First-principles data

r2SCAN gives CsKZrF6 (F-43m) a unit cell volume of 792.0 Å³ and a number of atoms in the cell of 36.
r2SCAN predicts that Mg$_{2}$Au$_{2}$Al (#127) has a cell volume of 185.7 Å³ and a number of formula units Z of 2.
PBEsol gives AgAl4 (P-3m1) a unit cell volume of 81.55 Å³, a number of atoms in the cell of 5 and a volume per atom of 16.31 Å³.
SevenNet-l3i5 (machine-learned potential) gives SrCu2GeS4 (I-42m) a cell volume of 334.0 Å³ and a number of formula units Z of 2.
Stillinger-Weber (force field) gives cinnabar CdTe (#152) a unit-cell volume of 192.3 Å³ and a number of formula units Z of 3.
SG4 gives YScInN$_{3}$ (#156) a cell volume V of 75.80 Å³ and a number of atoms in the cell of 6.
r2SCAN+rVV10 gives KBeBr$_{2}$Cl (#12) a conventional cell volume of 552.8 Å³ and a number of atoms in the cell of 20.
PET-OMat-S (machine-learned potential) predicts that ZrNb$_{2}$N (#129) has a conventional cell volume (8 atoms) of 124.6 Å³ and a volume per atom of 15.57 Å³.
PET-MAD-S 1.6 (machine-learned potential) gives Li$_{2}$CdF$_{6}$ (#225) a unit cell volume (Z = 4) of 471.6 Å³.
MACE-MPA-0 (machine-learned potential) predicts that NiSbTe (P213) has a unit cell volume of 256.0 Å³ and a number of atoms in the cell of 12.
r2SCAN predicts that Rb$_{2}$MgPo$_{2}$ (#72) has a unit-cell volume of 880.3 Å³ and a number of atoms in the cell of 20.
PBE+U gives Gd$_{2}$GeSi$_{3}$ (#62) a volume of the conventional unit cell of 499.4 Å³ and a number of formula units Z of 4.
r2SCAN predicts that scheelite SmVO$_{4}$ has a conventional cell volume of 298.8 Å³, a number of atoms in the cell of 24 and a volume per atom of 12.45 Å³.
MACE-MPA-0 (machine-learned potential) gives Cs$_{2}$SnO$_{2}$ (#2) a volume of the unit cell (20 atoms) of 591.5 Å³.
PET-OMAD-S (machine-learned potential) predicts that W$_{3}$Au (#223) has a unit cell volume (Z = 2) of 126.7 Å³ and a volume per atom of 15.83 Å³.
r2SCAN predicts that CdZn2O3 (P3m1) has a cell volume of 158.0 Å³ and a number of atoms in the cell of 12.
WC predicts that InAlPAs (#9) has a cell volume V of 383.3 Å³ and a number of formula units Z of 4.
r2SCAN gives FeCo$_{7}$ (#225) a cell volume V (32 atoms) of 349.4 Å³ and a volume per atom of 10.92 Å³.
HSE06 gives V$_{4}$O$_{9}$(OH) (#39) a unit cell volume (60 atoms) of 783.6 Å³.
r2SCANh gives Li$_{2}$BeCl$_{4}$ (#121) a cell volume of 303.2 Å³, a number of formula units Z of 2 and a volume per atom of 21.66 Å³.
r2SCAN gives SnGeSeTe (R3m) a unit cell volume (hexagonal axes, 12 atoms) of 337.9 Å³.
TM predicts that chalcopyrite MgSiAs$_{2}$ (#122) has a cell volume (Z = 4) of 369.6 Å³.
r2SCAN+rVV10 gives EuIn$_{23}$As$_{8}$Se$_{23}$Br (#8) a cell volume V of 3301 Å³ and a number of atoms in the cell of 112.
PBEsol predicts that HgCdSSe (#156) has a unit cell volume of 107.6 Å³ and a number of formula units Z of 1.
optB88-vdW predicts that Li$_{2}$PdGa (#216) has a unit cell volume of 228.7 Å³ and a number of formula units Z of 4.
PBE predicts that Hf$_{2}$Ag (#63) has a unit cell volume (12 atoms) of 246.2 Å³ and a volume per atom of 20.52 Å³.
r2SCAN+rVV10 predicts that BaTiS$_{3}$ (#20) has a unit cell volume of 912.0 Å³, a number of formula units Z of 8 and a volume per atom of 22.80 Å³.
PBEsol gives ordered Si$_{0.5}$Ge$_{0.125}$Sn$_{0.375}$ (#8) a volume of the conventional unit cell (16 atoms) of 406.8 Å³ and a volume per atom of 25.42 Å³.
RPBE+D3 predicts that ordered Cd$_{0.75}$Hg$_{0.25}$Te (#215) has a unit cell volume of 287.1 Å³ and a number of atoms in the cell of 8.
PBE gives Cu a unit cell volume of 47.38 Å³ and a number of atoms in the cell of 4.
PBEsol predicts that Mn$_{2}$Ru$_{5}$RhGa$_{4}$ (#8) (remark: not the ground state) has a unit cell volume of 315.4 Å³ and a number of formula units Z of 2.
PBEsol predicts that HfTaAl6 (P4/mmm) has a unit cell volume (Z = 1) of 129.8 Å³.